Simulation summary

r2SCAN gives Sc5In2Bi (I4/mcm) an abs. cross section per particle volume (small sphere in water, 400–700 nm) of 18 μm²/μm³ and an abs. cross section per particle volume (small sphere in water, 700–1350 nm) of 5.6 μm²/μm³.

r2SCAN predicts that Y2Ni3PdGa4 (P-4m2) has an abs. cross section per particle volume (small sphere in water, 400–700 nm) of 23 μm²/μm³ and an abs. cross section per particle volume (small sphere in water, 700–1350 nm) of 5.3 μm²/μm³.

r2SCAN gives SrCu6Sn6 (Immm) an abs. cross section per particle volume (small sphere in water, 400–700 nm) of 12 μm²/μm³ and an abs. cross section per particle volume (small sphere in water, 700–1350 nm) of 3.1 μm²/μm³.

r2SCAN predicts that SrPd2In2 (C2/m) has an abs. cross section per particle volume (small sphere in water, 400–700 nm) of 32 μm²/μm³ and an abs. cross section per particle volume (small sphere in water, 700–1350 nm) of 5.3 μm²/μm³.

r2SCAN gives MnRh2Al3 (P4/mmm) an abs. cross section per particle volume (small sphere in water, 400–700 nm) of 18 μm²/μm³ and an abs. cross section per particle volume (small sphere in water, 700–1350 nm) of 6.4 μm²/μm³.

r2SCAN predicts that Nb4GeB2As (P-6m2) has an abs. cross section per particle volume (small sphere in water, 400–700 nm) of 12 μm²/μm³ and an abs. cross section per particle volume (small sphere in water, 700–1350 nm) of 4.2 μm²/μm³.

r2SCAN predicts that HoCoSi2 (Cmcm) has an abs. cross section per particle volume (small sphere in water, 400–700 nm) of 17 μm²/μm³ and an abs. cross section per particle volume (small sphere in water, 700–1350 nm) of 7.9 μm²/μm³.

r2SCAN predicts that SrFeZnGa2 (P4/mmm) has an abs. cross section per particle volume (small sphere in water, 400–700 nm) of 12 μm²/μm³ and an abs. cross section per particle volume (small sphere in water, 700–1350 nm) of 3.3 μm²/μm³.